formula & space group & method & result \\
\hline
AcLiN & #129 & DFT (r2SCAN) & unit-cell volume (Z = 2) 127.5 Å³ \\
BiCl12Cs4Ta & #164 & DFT-PBE & unit-cell volume (Z = 1) 672.3 Å³ \\
zirconium mononitride & #194 & DFT-PBE & unit-cell volume 56.88 Å³; number of formula units Z 2; volume per atom 14.22 Å³ \\
NiPtGe2 & P21/m & DFT (r2SCAN) & unit-cell volume 119.2 Å³; number of formula units Z 2 \\
Hg3S2Se & P31m & PET-OMat-S (machine-learned potential) & unit-cell volume 339.1 Å³; number of atoms in the cell 12 \\
AgPPb & #160 & PET-OMat-S+D3(BJ) (machine-learned potential) & unit-cell volume (hexagonal axes, Z = 3) 261.2 Å³ \\
Sb4Sc5Te & #87 & r²SCAN+rVV10 & unit-cell volume 502.6 Å³; number of atoms in the cell 20 \\
GaO4ScZn & #160 & MACE-MPA-0 (machine-learned potential) & unit-cell volume (hexagonal axes) 245.9 Å³; number of atoms in the cell 21 \\